Computed values

triclinic BaAg(SeO4)2 in No. 2
functional: r2SCAN
unit cell volume: 176.6 Å³
number of formula units Z: 1
volume per atom: 14.72 Å³

thortveitite-type cadmium diarsenate
functional: PBEsol
unit cell volume: 306.4 Å³
number of atoms in the cell: 22

rhombohedral MnBiFeRuO6 in No. 146
functional: CHGNet 0.3.0 (machine-learned potential)
remark: not the ground state
unit cell volume (hexagonal axes): 361.3 Å³
number of atoms in the cell: 30

tetragonal HfNiC2 in No. 129
functional: WC
unit cell volume (8 atoms): 79.59 Å³

orthorhombic RbInMn2F10 in No. 51
functional: PBE+U
unit cell volume (28 atoms): 397.0 Å³

monoclinic samarium sesquioxide
functional: revTPSS
unit cell volume: 449.4 Å³
number of formula units Z: 6
volume per atom: 14.98 Å³

rhombohedral CsLiGa2H8 in No. 148
functional: r2SCAN
unit cell volume (hexagonal axes, 36 atoms): 548.6 Å³

rhombohedral ordered GeTe0.5Se0.5 in No. 160
functional: PBEsol
unit cell volume (hexagonal axes): 575.9 Å³
number of atoms in the cell: 24